Computed values

BaZn(BO3)F [P-6], F vacancy, in the growth that favours it most by r2SCAN with HSE06 band edges → defect formation energy at the valence band maximum (q = +1) -2.92 eV, defect formation energy at the valence band maximum (q = 0) 1.40 eV, defect formation energy at the valence band maximum (q = -1) 4.99 eV
Ca3Cr2O7 [I4/mmm, No. 139] by r2SCAN+U → in-plane electron effective mass m*ab 19 m_e, me*[001] 42 m_e